DFT results

r2SCAN predicts that Ca3Pt4Zn4 intermetallic (space group Immm) has a Bader partial charge averaged over Ca sites of 1.42 e, a Bader partial charge averaged over Pt sites of -1.35 e and a Bader partial charge averaged over Zn sites of 0.29 e. r2SCAN predicts that B6Ga4O15 (space group R3) has an energy separation between the two highest valence bands of 0.28 eV. r2SCAN+rVV10 gives the (110) surface of Hg4Te3Se (space group Pmn21) (ending in HgTe over HgTe and HgTe) an outward relaxation of surface Hg atoms relative to the slab center of -0.69 Å and an outward relaxation of surface Te atoms relative to the slab center of 0.17 Å. r2SCAN+rVV10 with HSE06 band edges gives Ga vacancy in Ag2Ga2TeSe3 (space group C2) (in the growth that favours it most) (remark: further charges may be stable) a formation energy E_f of the defect with charge +3 for a Fermi level at the top of the valence band of 2.34 eV, a formation energy E_f of the defect with charge +2 for a Fermi level at the top of the valence band of 2.33 eV, a formation energy E_f of the defect with charge +1 for a Fermi level at the top of the valence band of 2.42 eV, a formation energy E_f of the defect with charge 0 for a Fermi level at the top of the valence band of 2.48 eV and a formation energy E_f of the defect with charge -3 for a Fermi level at the top of the valence band of 4.46 eV. r2SCAN + SOC gives holes in Na2Cu4S3 (sodium copper sulfide) (space group C2/m) (remark: The undoped crystal's own electrons and holes change the coefficient by 10 μV/K or more up to 10¹⁹ per cm³ at 300 K, up to 10²⁰ at 600 K and up to 10²⁰ at 900 K, and the second set's often at heavier doping and lower temperature too. Those values hang on the gap, and on giving electrons and holes the same relaxation time. r2SCAN usually makes a gap too narrow. HSE06 gives these bands a gap of 0.78 eV) a thermopower S with 1e+18 carriers/cm³ at 600 K of 62 μV/K, a thermopower S with 1e+19 carriers/cm³ at 600 K of 132 μV/K, a thermopower S with 1e+20 carriers/cm³ at 600 K of 194 μV/K and a thermopower S with 1e+21 carriers/cm³ at 600 K of 55 μV/K. r2SCAN+rVV10 gives Ag3ReCl7 (silver rhenium chloride) (space group Cm) an electron effective mass me* at 20° from the (001) normal of 1.3 m_e, a me*[010] of 4.1 m_e and an electron effective mass me* at 20° from a of 6.0 m_e. PBE+U gives Co2TlO3 (cobalt thallium oxide) (space group P-1) a cell parameter a of 6.091 Å, a unit-cell parameter b of 6.091 Å and a unit-cell parameter c of 8.385 Å. r2SCAN+rVV10 gives KNi2Te3 (potassium nickel telluride) (space group P-3m1) a Te 5p orbital occupancy per atom of 4.4 and a centre of gravity of the occupied Te 5p states with respect to the top of the valence band of -3.23 eV. MACE-MPA-0 (machine-learned potential) gives GaNiO6Si2 (space group R3) (ordered R3 structure with 100% unlike-atom pairs) an average volume per atom of 9.0 Å3/atom. r2SCAN and HSE06 predicts that AuAlCr4S8 (space group F-43m) has an effective e33 along the optimum direction of 0.10 C/m2, an effective d33 along the optimum direction of 1.1 pC/N, a max. piezo charge constant d (shear mode) of 2.0 pC/N, a magnitude of the hydrostatic piezoelectric strain constant of 0.0 pC/N, a piezoelectric voltage constant g33 maximized over crystal orientation of 12.0 mV m/N and a max. coupling kt² of 0.1 %. r2SCAN shifted to the HSE06 gap gives AgPuF6 (space group P-31c) a RI at 589 nm (polarization ⊥ c) of 2.63 and a nc(589 nm) of 3.23. r2SCAN gives NaBiSi2O6 (space group C2/c) an average Bader volume of Na of 7.5 Å^3, an average Bader volume of Bi of 18.9 Å^3, an average Bader volume of Si of 2.8 Å^3 and an average Bader volume of O of 15.7 Å^3. HSE06 predicts that AgMg2InTe4 (silver magnesium indium telluride) (space group I-42m) has a theoretical band gap Eg of 2.03 eV. r2SCAN+rVV10 gives Ra2SiPo2S2 (space group P21/m) a main component Vzz of the EFG tensor at Si of 1.26 ×10²¹ V/m², a silicon electric field gradient (EFG) asymmetry parameter of 0.43, a main component Vzz of the EFG tensor at S of 10.3 ×10²¹ V/m², a sulfur electric field gradient (EFG) asymmetry parameter of 0.04, a size of the S NMR quadrupolar coupling CQ of 17.3 MHz and a highest ν_NQR(S) of 8.63 MHz. r2SCAN+rVV10 gives C12H10Cl2N2O6 (space group P-1) a K0 of 23 GPa. r2SCAN gives La2Ir4CuSi3 (lanthanum iridium copper silicide) (space group P-4m2) a K0 of 173 GPa. r2SCAN with HSE06 band edges predicts that the Ag self-interstitial (Ag_i) in AgI3O8 (space group Pnc2) (in equilibrium with the host's decomposition products) has a formation energy for EF in the middle of the band gap of 1.37 eV. r2SCAN+rVV10 predicts that the P6_422 TaSi2(10-10)/P-43m Cu3TaSe4(110) interface (remark: this method failed a lab check: work of separation) has an ideal work of separation (W_sep) of 1.57 J/m². r2SCAN gives Hf11Co4Al9 intermetallic (space group Cmmm) a NN Hf–Co separation of 2.56 Å, a NN Co–Al separation of 2.66 Å, a nearest-neighbour spacing d(Al–Al) of 2.71 Å and a NN Hf–Al separation of 2.86 Å. r2SCAN predicts that ordered ZnSe0.875S0.125 (space group F-43m) has a slope of the CB edge energy vs. temperature at T = 300 K in a fixed cell of -0.16 meV/K, a ZPR_c at fixed lattice constants of -30 meV and a conduction band edge shift at 300 K (fixed lattice) of -66 meV. r2SCAN gives Hf3V2Ge3 (space group P63/mcm) a size of the V NMR quadrupolar coupling CQ of 1.41 MHz, a highest ν_NQR(V) of 0.302 MHz, a main component Vzz of the EFG tensor at Ge of 6.78 ×10²¹ V/m², a germanium electric field gradient (EFG) asymmetry parameter of 0.34, a size of the Ge NMR quadrupolar coupling CQ of 32.2 MHz and a highest ν_NQR(Ge) of 5.31 MHz. r2SCAN gives a-Co75Mo8Ga5B12 (at.%) (remark: a learned potential made the glass) a density of 8.721 g/cm^3, a ⟨CN⟩ of 12.205, a bond length averaged over all bonds of 2.477 Å and an E_form of 0.088 eV/atom. r2SCAN+rVV10 predicts that C20H22O6 (space group C2) has an electron DOS effective mass of 2.1 m_e, a CB effective density of states at 300 K of 7.5e+19 per cm³, an energy difference between the first and second conduction bands of 0.35 eV, a density of states effective mass of holes of 27 m_e, an effective density of states in the valence band at 300 K of 3.5e+21 per cm³ and an energy separation between the two highest valence bands of 0.02 eV. r2SCAN gives TlAcTa2O7 (thallium actinium tantalum oxide) (space group P4/mmm) an energy separation between the two highest valence bands of 0.00 eV.